Calculated properties

Q: What does r2SCAN shifted to the HSE06 gap give for BaSbF7 [P21/c]?
A: The E_onset (direct absorption, α = 1/μm) is 5.55 eV, the calculated blueshift of the absorption onset from the bandgap is 0.38 eV, the E_onset (direct absorption, α = 10/μm) is 8.37 eV, the direct absorption coefficient at 589 nm is 0.00 per μm and the maximum theoretical PV efficiency for a 0.5-micrometer-thick absorber (direct absorption only) is 0.0 %.

Task: estimate the r2SCAN+rVV10 result for the (001) surface of Bi2O3 [C2/c].
Answer: surface energy σ 0.38 J/m2

Task: estimate the DFT (PBEsol) result for CdZn4S2Te3 [R3m].
Answer: enthalpy of formation -0.50 eV per atom

Q: What does DFT (r2SCAN) give for SrPdF4 [Fddd]?
A: The volume is 15.1 Å^3/atom.

Task: estimate the DFT (PBEsol) result for LaIr2Al2 [I4/mmm].
Answer: lowest zone-center optical phonon frequency (negative if imaginary) 96.67 cm⁻¹, ρph(300 K) in the ab plane 29.29 μΩ·cm, phonon-limited electrical resistivity ρc at room temperature 11.63 μΩ·cm, electron-phonon mass enhancement parameter λ 0.310 and electron mean free path λ (300 K) 7.896 nm

Task: estimate the DFT (r2SCAN) result for LaPdZn [Pnma].
Answer: enthalpy of formation -0.72 eV per atom

Q: What does r2SCAN+rVV10 give for Fm-3m TiC(100)/P2_1/c Pt5Se4(001)?
A: The interface separation energy is 1.09 J/m2, the minimum interfacial distance is 2.10 Å and the ΔΦ (film relative to the substrate) is -0.770 eV.

Q: What does r2SCAN with HSE06 band edges give for antisite sulfur on the mercury sublattice in MgHgS2 [P3m1] (remark: further charges may be stable)?
A: The (+2/+1) defect level above the top of the valence band is 0.60 eV, the (+2/+1) defect level below the bottom of the conduction band is 1.13 eV, the (+1/0) defect level above the top of the valence band is 0.92 eV, the (+1/0) defect level below the bottom of the conduction band is 0.81 eV, the (0/-2) defect level above the top of the valence band is 1.44 eV and the (0/-2) defect level below the bottom of the conduction band is 0.29 eV.